Al2GaP3 in Cc, no. 9, phosphorus antisite on the aluminum site (P_Al), 4a site at (0.5, 0.08, 0.5) by r²SCAN with HSE06 band edges → zero-phonon energy for hole capture at a centre of charge +1 1.26 eV, Franck–Condon relaxation energy on hole trapping by the +1 charge state 0.30 eV, mean phonon energy of the q → q + 1 hole-capture transition with q = +1 35 meV, lower bound to the Huang-Rhys S factor for hole capture at a centre in charge state +1 8.4, classical hole capture barrier from the configuration coordinate diagram (initial charge +1) 0.79 eV, vertical emission energy for radiative hole capture by the +1 state 0.97 eV
Ag2HgGeSe4 in Pmn21 by MACE-MPA-0 (machine-learned potential) → volume per atom 27.6 Å^3/atom
La2RuZn2 in C2/m by r2SCAN → ε1 at 633 nm -4.1, imaginary part of the dielectric function at 633 nm 22
Al4NiPt7 in Pm, no. 6 by TM (remark: doubtful: it includes the strain energy of another functional's geometry) → enthalpy of mixing ΔH_mix from the Pnma end members Ni2Al and Pt2Al -8.210 meV/atom
GdB6 on SiGe(110) by r²SCAN with HSE06 band edges (remark: this method failed its lab check; 4f levels left out) → Schottky barrier to the conduction band 0.56 eV, Schottky barrier to the valence band 0.48 eV
ZnCrTeO6 in P-31c by r2SCAN → ΔEf -1.52 eV/atom
AgPd2Te4 in Fd-3m, no. 227 by r²SCAN+rVV10 → ΔEf -0.23 eV/atom
SrIrSb in C2/m by r²SCAN+rVV10 → Fermi-level density of states g(EF) in the presence of SOC 0.34 per eV per atom
Ba2H6Ru in Fm-3m, no. 225 by r2SCAN → high-frequency relative permittivity 4.15, ionic part of the relative permittivity 6.53, refraction index 2.04, Δn 0.000, reflectivity below the band gap 0.117, electronic polarizability 15.8 Å³ per formula unit
zircon-type lutetium(III) phosphate in I4_1/amd, no. 141 by r2SCAN → r.m.s. amplitude of thermal vibration of Lu along the c-axis at T = 298 K 0.052 Å, root mean square atomic displacement (Lu, ⊥ c, 298 K) 0.062 Å, r.m.s. amplitude of thermal vibration of P along the c-axis at T = 298 K 0.049 Å, root mean square atomic displacement (P, ⊥ c, 298 K) 0.061 Å, r.m.s. amplitude of thermal vibration of O along the c-axis at T = 298 K 0.068 Å, root mean square atomic displacement (O, ⊥ c, 298 K) 0.083 Å
YTiAl in P4/nmm by optB88-vdW → volume per atom 22.4 Å^3/atom
ML WS2 supported on Pt(111) by r²SCAN+rVV10 → unrelaxed work of separation W_sep 0.923 J m-2, out-of-plane spacing between the 2D layer and the electrode 2.47 Å, contact work function 5.85 eV, vacuum level shift on adding the 2D layer -0.961 eV
AlFS in P4_2/mmc, no. 131 by PBEsol → ΔEf -2.17 eV/atom
Sn-In-Zn-O glass (cation ratio Sn:In:Zn = 72:19:9) by r²SCAN with HSE06's shift (remark: a learned potential made the glass) → n(633 nm) 2.080
B19 MoRh, +2.4% uniaxial strain parallel to [010] by HISS → volume per atom 14.3 Å^3/atom
stibnite diantimony trisulfide, sulfur antisite on the antimony site (S_Sb), Wyckoff position 4c at (0.03, 0.25, 0.17), growth conditions giving the defect its lowest formation energy by r²SCAN+rVV10 with HSE06 band edges (remark: further charges may be stable) → formation energy in the +1 charge state with the Fermi level at the valence band maximum 0.34 eV, formation energy in the -1 charge state with the Fermi level at the valence band maximum 1.50 eV
CoLi2O8W2 in P-1, no. 2 by r²SCAN+U → Néel point 7.2 K, mean-field ordering temperature 13 K, Curie–Weiss θ -12 K, energy width of the spin-wave spectrum 2.4 meV, maximum magnon propagation speed 1.8 km/s, smallest spin wave velocity 0.27 km/s
CoNb2Pt5 in Amm2, no. 38 by r2SCAN → calculated Eg^SOC 0.00 eV
Ba2O5W in Pnma, no. 62, electron carriers by HSE06 + SOC → Seebeck coefficient at 300 K and a carrier concentration of 1e+18 cm⁻³ -667 μV K⁻¹, Seebeck coefficient at 300 K and a carrier concentration of 1e+19 cm⁻³ -468 μV K⁻¹, Seebeck coefficient at 300 K and a carrier concentration of 1e+20 cm⁻³ -270 μV K⁻¹, Seebeck coefficient at 300 K and a carrier concentration of 1e+21 cm⁻³ -77 μV K⁻¹
K2SrHfH8 in I-4 by r²SCAN shifted to the HSE06 gap → static refractive index n(0) 1.82, high-frequency relative permittivity 3.32, refractive index n (λ = 589 nm) 1.88, optical anisotropy Δn in the long-wavelength limit 0.011, optical anisotropy Δn (589 nm) 0.006, Abbe number 20
I6In2PuRb in R3, no. 146 by r²SCAN+U → ΔE_hull 34 meV/atom, density ρ 4.44 g/cm3
AgNi5 in Cmmm, no. 65 by r2SCAN → total magnetic moment per atom 0.58 μB per atom
NiWSiO6 in P312 by r²SCAN+U → largest atomic magnetic moment 1.64 μB, magnetization 0.00 T, energy advantage of parallel spin alignment over the best alternative arrangement -5 meV per magnetic atom
FeNiZn2(1 1 0) in P4/mmm, no. 123, 7.4 Å thick film by r2SCAN → E_surf 1.81 J m-2
nickel tungsten oxide (NiWO4) in P2_1/c, no. 14, (0 1 0) surface, 4.7 Å thick film by BEEF-vdW → surface EA 6.54 eV
La2Rh4Si3Ti in P-4m2, no. 115 by r2SCAN → lanthanum electric field gradient (Vzz) -5.74 ×10²¹ V/m², (Vxx − Vyy)/Vzz at the La site 0.90, absolute value of eQV_zz/h at the lanthanum nucleus 28.6 MHz, highest nuclear quadrupole resonance frequency of lanthanum 5.60 MHz, titanium electric field gradient (Vzz) 3.28 ×10²¹ V/m², (Vxx − Vyy)/Vzz at the Ti site 0.00
Cu4Sr3Zn4 in Immm, no. 71 by r2SCAN → density of electronic states at εF 0.52 per eV per atom
MgPd5 in C2/m, no. 12 by r2SCAN → plasma frequency 4.60 eV, r.m.s. Fermi speed 3.11 ×10⁵ m/s, ρλ 9.21 ×10⁻¹⁶ Ω m², lowest Drude plasma frequency 4.07 eV, Drude plasma energy (maximum over directions) 5.06 eV, ρλ along the most favorable axis 7.46 ×10⁻¹⁶ Ω m²
gallium orthovanadate (GaVO4) in C2/m, no. 12 by r²SCAN shifted to the HSE06 gap → direct-transition absorption onset at α = 1 × 10⁴ cm⁻¹ 3.84 eV, calculated energy difference ΔE (absorption onset minus band gap) 0.13 eV, direct-transition absorption onset at α = 10 × 10⁴ cm⁻¹ 3.99 eV, optical absorption coefficient for vertical transitions at a wavelength of 589 nm 0.00 per μm, η_max of an ideal 0.5 μm thick solar cell (direct transitions only) 0.2 %
melilite-type Be2Gd2GeO7, at 600 kelvin by r2SCAN → frequency at 50% cumulative lattice thermal conductivity 52 cm⁻¹, frequency at 90% cumulative lattice thermal conductivity 223 cm⁻¹
CoIr2Zn in P4mm, no. 99 by PBEsol → longitudinal wave velocity of the polycrystalline aggregate 5.005 km/s, shear sound speed (polycrystalline) 2.772 km/s, elastic-constant Debye temperature TD 391.9 K
CrCsO7V2 in P2/c, no. 13 by r²SCAN+U → density ρ 4.52 g/cm3, energy above the lowest-energy combination of other phases 14 meV/atom